According to GGA-PBEsol, a C substitutional on N (next to 3 W and 3 Y) in orthorhombic YWN2 (space group No. 62) (sublattice concentration 1/16) has a substitutional energy of 1.95 eV.

At the r²SCAN level, orthorhombic ZrCuInGa (space group No. 47) shows an avg. Im ε_inter for λ from 800 to 2500 nm of 20.

According to r²SCAN+rVV10, orthorhombic SiAs2 has a formation energy relative to the convex hull of 0.0 meV per atom, a cohesion energy of 3.75 eV per atom and a density ρ of 4.23 g/cm3. Measurements on it find a density of 4.3 g/cm³.

At the r²SCAN level, cubic Co4SnS8 (space group No. 216) (600 K) shows a wavenumber below which vibrational modes carry 50% of the heat current of 58 cm⁻¹ and a wavenumber below which vibrational modes carry 90% of the heat current of 128 cm⁻¹.

According to r²SCAN+rVV10, K4AuBrCl2 (space group P2/m) has a formation energy relative to the convex hull of 41 meV per atom, a cohesion energy of 3.12 eV per atom, a density ρ of 3.20 g/cm3 and a formation enthalpy with spin-orbit coupling of -1.647 eV per atom.

At the r²SCAN level, monoclinic CrAu5 (space group No. 12) (remark: metallic, and in good metals electrons carry most of the heat) shows a Pugh's ratio B/G of 4.71, a longitudinal wave velocity of 3.33 km/s, a shear wave velocity of 1.36 km/s, a mean acoustic wave velocity of 1.54 km/s, a TD of 177 K and a minimal lattice thermal conductivity (k_min) of 0.50 W m⁻¹ K⁻¹.

At the r²SCAN with HSE06 band edges level, Tm on Ba's site in BaZr4(PO4)6 (space group R-3) (in the growth that favours it most) shows a defect formation energy E^f for a mid-gap Fermi level of 1.63 eV.

At the HSE06 + SOC level, hole transport in monoclinic K4SiO4 (space group No. 14) (remark: The holes are so heavy that they may hop rather than move in bands, which the calculation assumes) shows a peak relaxation-time-normalized power factor at 300 K of 3.7 ×10¹⁰ W/(m K² s), a peak relaxation-time-normalized power factor at 600 K of 3.2 ×10¹⁰ W/(m K² s) and a peak relaxation-time-normalized power factor at 900 K of 2.6 ×10¹⁰ W/(m K² s).

According to HSE, the O self-interstitial in melt-quenched amorphous SrTiO3 (mean of the individual site values) (remark: this method missed its lab check; a learned potential made the glass; only 2 of 6 sites gave a value) has an E_vert(-1→0) referenced to the valence band maximum of 0.04 eV and an EC − Et, vertical transition -1 → 0 of 4.86 eV.

At the r²SCAN level, monoclinic Hf2Pd4Au3 (space group No. 12) shows a worst-axis resistivity scaling figure of merit ρ0 × λ of 23.3 ×10⁻¹⁶ Ω m².

According to optPBE-vdW, tetragonal ZrNi2Si3 (space group No. 139) has an E_form of -0.63 eV per atom.

At the r²SCAN level, monoclinic Sc4Cr2In3C3 (space group No. 15) shows a magnetic moment per atom of 0.00 μB per atom.

At the r²SCAN+rVV10 level, monoclinic (H3O)SbBr6·2H2O (space group No. 14) shows a number of electrons in occupied 1s states per H atom of 0.4, a VBM-referenced center of mass of the occupied H 1s partial DOS of -8.19 eV, a number of electrons in occupied 4p states per Br atom of 5.3 and a VBM-referenced center of mass of the occupied Br 4p partial DOS of -1.38 eV.

At the r²SCAN+U level, orthorhombic Sr2Mn2O5 (space group No. 55) shows an average on-site IFC (Sr) of 119 N/m, an average on-site IFC (Mn) of 327 N/m and an average on-site IFC (O) of 168 N/m.

According to MACE-MPA-0+D3(BJ) (machine-learned potential), trigonal SrTiP2O8 (space group No. 164) has an elastic modulus C44 of 46.25 GPa, a ν (Hill average) of 0.336, a longitudinal sound speed in the polycrystalline material of 5.827 km/s, an aggregate shear-wave velocity VS of 2.894 km/s and a Debye temperature from elastic constants of 409.2 K.

According to G0W0 from r²SCAN, tetragonal KBaSr2Sc2W2O12 (space group No. 115) has a Fermi-level band narrowing in r2SCAN-based single-shot GW of 14 %, a G0W0 occupied bandwidth (r2SCAN starting point) of 0.24 eV and a quasiparticle residue ZF at the Fermi surface in G₀W₀ starting from r2SCAN of 0.56.

At the HSE06+D3 level, tetragonal CBr4 (space group No. 121) (3 GPa) shows a theoretical Eg^dir of 3.959 eV and a direction-averaged hole mass mh (harmonic mean) of 1.057 m_e.

According to LAK, tetragonal HgMg4O5 (space group No. 139) has an average DOS within approximately ±0.2 eV of the Fermi level of 0.034 states/eV per atom.

At the GGA-PBEsol level, tetragonal Li3VO4 (space group No. 121) (remark: doubtful) shows a direction-averaged hole mass mh (harmonic mean) of 5.882 m_e.

At the r²SCAN with HSE06 band edges level, Si on Al's site in Ca3AlP3 (space group Pnma) (in the growth that favours it most) (remark: further charges may be stable) shows a formation energy at the VBM for charge state +1 of -0.28 eV and a formation energy at the VBM for charge state -1 of 3.22 eV.

According to r²SCAN, CuNbS3 (space group Cmcm) has a ⟨V_Bader⟩(Cu) of 12.3 Å3, a ⟨V_Bader⟩(Nb) of 11.8 Å3 and a ⟨V_Bader⟩(S) of 19.6 Å3.

According to r²SCAN, monoclinic Y4Ir2InGe4 (space group No. 12) has an avg. Im ε_inter for λ from 800 to 2500 nm of 25.

According to r²SCAN+rVV10, LiGe3N4 (space group Pca21) has a magnetic moment per atom of 0.00 μB per atom.

According to r²SCAN with HSE06 band edges, W on Si(110) has an electron Schottky barrier of 0.486 eV and a hole Schottky barrier of 0.633 eV. Measurements on W on Si find a Schottky barrier for electrons of 0.66 eV (n-type, approximate typical value) and a Schottky barrier for holes of 0.45 eV (p-type).